r2SCAN+rVV10 predicts that Ba1 Li1 Sb1 (space group P6_3/mmc) has a per-atom electron population of the occupied Ba(5p) states of 6.0, a band center ε_5p − E_VBM of occupied Ba states of -13.41 eV, a per-atom electron population of the occupied Sb(5s) states of 1.7, a band center ε_5s − E_VBM of occupied Sb states of -8.07 eV, a per-atom electron population of the occupied Sb(5p) states of 4.9 and a band center ε_5p − E_VBM of occupied Sb states of -1.23 eV.
r2SCAN+rVV10 predicts that Bi1 Br6 Cs1 Mg1 (space group P312) has a B/G of 2.98, a speed of longitudinal sound waves of 2.31 km/s, a sound velocity vT (shear mode) of 1.11 km/s, an average sound velocity of 1.25 km/s, a T_Debye of 110 K and a glass limit of κ_lat of 0.22 W/(m·K).
r²SCAN gives Cr1 Cu2 Rh5 (space group I4/mmm) a Curie temperature of 534 K, a MFA critical temperature Tc of 662 K, a Curie-Weiss temperature θCW of 662 K and a total magnon bandwidth W_mag of 234 meV.
HSE predicts that O6 Pb1 Sr4 (space group R-3c) has a computed direct band gap of 3.68 eV and a computed band gap with SOC of 3.45 eV.
r2SCAN+rVV10 with HSE06 band edges gives TiS2/1L-ZrS3 (remark: this method failed a lab check: a barrier's change between two contacts, against spectra) an n-type Schottky barrier height of 1.151 eV and a p-type Schottky barrier height of 0.873 eV.
r²SCAN gives a (101)-oriented Cu4 In2 Sc1 Ti1 surface (space group P4/mmm) (terminated by half a layer of In over Cu) an outward relaxation of surface In atoms relative to the slab center of -0.20 Å.
r²SCAN predicts that Ca3 Li2 N6 (space group Pmma) has a shear modulus of 42.0 GPa, a tensile modulus of 106 GPa, a Poisson ratio of 0.26, a crystal density of 2.67 g/cm^3, a K of 71.8 GPa and an A^U of 0.42.
r²SCAN predicts that Cu1 Ni2 (space group Cmcm) has a magnetic polarization J of 0.44 T and a spin polarisation at the Fermi level of -73 %.